{"compound": "Pt3Se4", "space_group": "R-3m, #166", "method": "r2SCAN+rVV10", "phonon mean free path at 50% cumulative lattice thermal conductivity at 300 K (BTE, r2SCAN) [nm]": 69.4, "four-phonon contribution to the total scattering rate of heat-carrying phonons at 300 K (BTE, r2SCAN) [%]": 5.0}
{"compound": "Be8BaAs2P4", "space_group": "I-4m2, #119", "method": "r2SCAN+rVV10", "phonon mean free path at 50% cumulative lattice thermal conductivity at 300 K (BTE, r2SCAN) [nm]": 12.4, "four-phonon contribution to the total scattering rate of heat-carrying phonons at 300 K (BTE, r2SCAN) [%]": 6.6}
{"compound": "ilmenite TiNiO3", "space_group": "R-3, #148", "method": "r2SCAN meta-GGA", "phonon mean free path at 50% cumulative lattice thermal conductivity at 300 K (BTE, r2SCAN) [nm]": 60.0, "four-phonon contribution to the total scattering rate of heat-carrying phonons at 300 K (BTE, r2SCAN) [%]": 4.2}
{"compound": "Bi2Ca3Te6", "space_group": "R-3m, #166", "method": "r2SCAN+rVV10", "phonon mean free path at 50% cumulative lattice thermal conductivity at 300 K (BTE, r2SCAN) [nm]": 26.7, "r2SCAN-BTE orientationally averaged lattice thermal conductivity at 300 K in the isotopically pure limit [W m-1 K-1]": 1.97, "four-phonon contribution to the total scattering rate of heat-carrying phonons at 300 K (BTE, r2SCAN) [%]": 9.7}
{"compound": "MnGe7O16", "space_group": "Cmmm, #65", "system": "temperature: 300", "method": "r2SCAN meta-GGA", "phonon mean free path at 50% cumulative lattice thermal conductivity at 300 K (BTE, r2SCAN) [nm]": 88.8}